First-principles data

tetragonal silver copper aluminum selenide AgCuAl2Se4 (space group I-4) | r²SCAN | shear modulus: 24 GPa | Young's modulus: 64 GPa
orthorhombic AlBeSiO3N (space group Pca21) | r²SCAN | density: 2.93 g/cm³ | energy above competing phases: 137 meV/atom | cohesive energy: 6.18 eV/atom
P63/mmc La(0001) on I4/m Nb5Se4(110) | r2SCAN+rVV10 | work of separation: 1.95 J/m² | shortest distance across: 2.94 Å | contact potential: -0.414 eV
orthorhombic Hg2AgBS4 (space group Pmn21), mercury on the silver site | HSE06 | transition level above valence band (+1/0): 1.64 eV | transition level below conduction band (+1/0): 0.00 eV